Simulation summary

NaRbBi₂Se₄ (space group #5) by M06-HF → calculated band gap 6.6 eV
La4TeS3 (space group P63/mmc) by r²SCAN+rVV10 → absorption of a small sphere in water (400 to 700 nm) 32 μm²/μm³, absorption of a small sphere in water (700 to 1350 nm) 12 μm²/μm³
CaZn2Si2O7·H2O (space group Aea2), neutral Zn vacancy, Zn-rich by r2SCAN → change of net moment 0.0 μB
cubic TbAs(100)/TiSi₂(010) (Fddd) by r²SCAN+rVV10 → work of separation 1.63 J/m², shortest distance across 2.39 Å, contact potential -0.42 eV
Tb6ErTe8 (space group Fm-3m) by r2SCAN (remark: 4f levels left out) → calculated band gap 0.0 eV
WReFe₂Pt₄ (space group #123) by r2SCAN → bulk modulus 272 GPa
Eu₂Ag₆Zn₃In₈ (space group #166) by r2SCAN → shear modulus 31 GPa, Young's modulus 81 GPa
CaSc₄Ir₅ (space group #123), 193Ir Mössbauer resonance by r2SCAN → mean isomer shift against Ir metal 1.07 mm/s